{"formula": "amorphous Si64N36 at 2.550 g/cm³", "xc": "r2SCAN+rVV10", "remark": "a learned potential made the glass", "pressure [GPa]": -2.6}
{"formula": "amorphous Si0.708N0.292:H (35 at.% H, density 1.956 g/cm³)", "xc": "r2SCAN+rVV10", "remark": "a learned potential made the glass", "pressure [GPa]": 0.4}
{"formula": "amorphous Si0.849N0.151:H (7 at.% H, density 2.344 g/cm³)", "xc": "r2SCAN+rVV10", "remark": "a learned potential made the glass", "pressure [GPa]": -0.4}
{"formula": "amorphous Si72H23N5 at 2.195 g/cm³", "xc": "r2SCAN+rVV10", "remark": "a learned potential made the glass", "pressure [GPa]": 2.8}